| Formula | Symmetry | Case | Method | Result |
|---|---|---|---|---|
| LaRhPd | Imma, no. 74 | (001)-oriented surface, terminated by a half layer of La over 2 Pd and, on the other side, terminated by a half layer of La over 2 Rh | r2SCAN | average surface energy of the two slab faces 1.25 J m-2; directionally averaged mean tensile surface stress f 1.7 N/m |
| Bi2GaO5 | C2/c, no. 15 | (100)-oriented surface, terminated by O over Bi | r2SCAN | average surface energy of the two slab faces 0.58 J m-2; directionally averaged mean tensile surface stress f 0.7 N/m |
| TaNbC | P3m1, no. 156 | (0001)-oriented surface, terminated by Nb over C and, on the other side, terminated by Ta over C | r2SCAN | average surface energy of the two slab faces 2.88 J m-2; directionally averaged mean tensile surface stress f 2.5 N/m |
| MgZr3PdPt2Al2 | Amm2, no. 38 | (131)-oriented surface, terminated by 2 Pt over 2 Zr and, on the other side, terminated by PdAl over Zr | r2SCAN | average surface energy of the two slab faces 1.63 J m-2; directionally averaged mean tensile surface stress f 1.7 N/m |
| MgGa5O8 | F-43m, no. 216 | (310)-oriented surface, terminated by 2 O over MgGa3 and, on the other side, terminated by Ga2O4 over 2 O | r2SCAN | average surface energy of the two slab faces 0.77 J m-2; directionally averaged mean tensile surface stress f 2.1 N/m |
| ordered MgSe0.75S0.25 | Pmn2_1, no. 31 | (100)-oriented surface, terminated by Mg2SeS over Mg2Se2 and, on the other side, terminated by Mg2Se2 over Mg2SeS | r2SCAN+rVV10 | average surface energy of the two slab faces 0.63 J m-2; directionally averaged mean tensile surface stress f 0.2 N/m |
| Mg3N2 | Ia-3 | (110) surface, ending in Mg3N over 2 N and, on the other side, ending in Mg2N over Mg2N2 | r2SCAN | average surface energy of the two slab faces 1.62 J m-2; occupied surface-state energy relative to the VBM 0.41 eV; energy of the lowest unoccupied surface state below the CBM 0.43 eV; directionally averaged mean tensile surface stress f 0.4 N/m |
| Cs3CoBr5 | I4/mcm | (110) surface, ending in Cs2Br2 over Cs and, on the other side, ending in Cs over 2 Br | r2SCAN+U+rVV10 | average surface energy of the two slab faces 0.25 J m-2; occupied surface-state energy relative to the VBM 0.31 eV; directionally averaged mean tensile surface stress f 0.1 N/m |
| Sr3Al2NbO9 | P-3m1, no. 164 | (01-11)-oriented surface, terminated by Sr3O3 over Al2NbO6 and, on the other side, terminated by Al2NbO6 over Sr3O3 | r2SCAN | average surface energy of the two slab faces 1.29 J m-2; directionally averaged mean tensile surface stress f 3.1 N/m |
| Zr5Al4 | P63/mcm | (10-11) surface, ending in Al over Zr and Al and, on the other side, ending in Zr over Al | r2SCAN | average surface energy of the two slab faces 1.88 J m-2; directionally averaged mean tensile surface stress f 2.2 N/m |
| Y2FeCoGe2C | Cm | (100) surface, ending in Ge over Co and, on the other side, ending in Y over C, Y, Ge and Fe | r2SCAN | average surface energy of the two slab faces 1.81 J m-2; directionally averaged mean tensile surface stress f 0.6 N/m |
| Gd2V2O7 | C2, no. 5 | (001)-oriented surface, terminated by O over V and, on the other side, terminated by V over O | r2SCAN+U | average surface energy of the two slab faces 0.85 J m-2; directionally averaged mean tensile surface stress f -0.7 N/m |
| La2Pd2In | P4/mbm, no. 127 | (110)-oriented surface, terminated by a half layer of Pd over La and, on the other side, terminated by a half layer of Pd over La2Pd2 | r2SCAN | average surface energy of the two slab faces 1.09 J m-2; directionally averaged mean tensile surface stress f 0.8 N/m |
| Y2Pt2In | P4/mbm, no. 127 | (110)-oriented surface, terminated by 2 In over Y and, on the other side, terminated by Y over Pt | r2SCAN | average surface energy of the two slab faces 1.37 J m-2; directionally averaged mean tensile surface stress f 1.0 N/m |
| YAgBi2 | P4/nmm, no. 129 | (001)-oriented surface, terminated by Y over Bi and, on the other side, terminated by 2 Bi over Y | r2SCAN+rVV10 | average surface energy of the two slab faces 0.84 J m-2; directionally averaged mean tensile surface stress f 0.6 N/m |
| La2NiBi | Pnma, no. 62 | (100)-oriented surface, terminated by Ni over La and, on the other side, terminated by Bi over La | r2SCAN+rVV10 | average surface energy of the two slab faces 0.98 J m-2; directionally averaged mean tensile surface stress f 0.9 N/m |
| SrGa3(BO3)4 | R32, no. 155 | (10-11)-oriented surface, terminated by O over O and B and, on the other side, terminated by O over O and Ga | r2SCAN | average surface energy of the two slab faces 0.63 J m-2; directionally averaged mean tensile surface stress f 2.9 N/m |
| Tl4SrMn3F12 | Im-3m, no. 229 | (100)-oriented surface, terminated by SrMn3F8 over F and, on the other side, terminated by F over Tl4F2 | r2SCAN+U | average surface energy of the two slab faces 0.31 J m-2; directionally averaged mean tensile surface stress f 0.9 N/m |
| ordered Mg0.25Cd0.75S | P-43m, no. 215 | (110)-oriented surface, terminated by Cd2S2 over MgCdS2 and, on the other side, terminated by MgCdS2 over Cd2S2 | r2SCAN+rVV10 | average surface energy of the two slab faces 0.63 J m-2; occupied surface-state energy relative to the VBM 0.15 eV; directionally averaged mean tensile surface stress f 0.1 N/m |
| LaMg4Rh | Pmma, no. 51 | (100)-oriented surface, terminated by a half layer of Mg over Mg and Mg and, on the other side, terminated by a half layer of Mg over LaMgRh | r2SCAN | average surface energy of the two slab faces 0.94 J m-2; directionally averaged mean tensile surface stress f 0.6 N/m |
| Hf2Co12P7 | P-6, no. 174 | (11-20)-oriented surface, terminated by Hf (out of Hf2P) over CoP and P and, on the other side, terminated by Co over HfP (out of Hf2P), Co, CoP and CoP | r2SCAN | average surface energy of the two slab faces 2.35 J m-2; directionally averaged mean tensile surface stress f 0.3 N/m |
| Y6PtSe2S3 | C2/m, no. 12 | (001)-oriented surface, terminated by Y over Se and, on the other side, terminated by S over Y and Se | r2SCAN | average surface energy of the two slab faces 1.12 J m-2; directionally averaged mean tensile surface stress f 0.3 N/m |
| Sr5AgGa2 | I4/mcm, no. 140 | (001)-oriented surface, terminated by Ag over 2 Sr and, on the other side, terminated by 2 Sr over SrGa2 | r2SCAN | average surface energy of the two slab faces 0.43 J m-2; directionally averaged mean tensile surface stress f -0.8 N/m |
| YMn7O12 | Im-3, no. 204 | (100)-oriented surface, terminated by 2 O over 2 O and 4 Mn and, on the other side, terminated by YMn3O4 over 2 O | r2SCAN | average surface energy of the two slab faces 1.42 J m-2; directionally averaged mean tensile surface stress f 2.6 N/m |